## Pb2CdZnO2S2 in No. 156
LDA+U results
unit cell volume: 153.5 Å³
number of formula units Z: 1
volume per atom: 19.18 Å³

## BaRhCoSn2 in No. 129
DFT-HSE06 results
unit cell volume: 220.2 Å³
number of formula units Z: 2
volume per atom: 22.02 Å³

## InGaAlP3 in No. 8
DFT-PBEsol results
unit cell volume (Z = 2): 262.0 Å³

## Sc5MgSn3 in No. 193
DFT-r2SCAN results
unit cell volume (18 atoms): 405.5 Å³